Computed values

* tetragonal V2ReCo intermetallic (P4/mmm, #123): r²SCAN+rVV10 work of adhesion W_ad on MgO(001) (r2SCAN+rVV10) 2.61 J/m², ratio of work of adhesion to work of cohesion for the interface with MgO(001) (DFT, r2SCAN+rVV10) 0.41
* L21 MgNi2Sn, partner: MgO(001), face: (1 1 0): r²SCAN+rVV10 work of adhesion W_ad on MgO(001) (r2SCAN+rVV10) 0.66 J/m², ratio of work of adhesion to work of cohesion for the interface with MgO(001) (DFT, r2SCAN+rVV10) 0.24, excess energy per unit area of the interface with MgO(001) (r²SCAN with rVV10 nonlocal correlation) 1.96 J/m²